First-principles data

Formula, Symmetry, Theory, Δn, n
BaY2O4, Pnma, "PBE0, of the electrons alone, at long wavelengths", 0.026, 1.948
La4B6O15, "C2/c, no. 15", "r²SCAN, of the electrons alone, at long wavelengths", 0.034, 1.902